DFT results

formula & symmetry & functional & average bond length from Zr to its 7 closest atoms [Å] & average bond length from Hf to its 7 closest atoms [Å] \\
\hline
NiZrHfS₄ & Cm, No. 8 & HSE06 hybrid DFT & 2.624 & 2.602 \\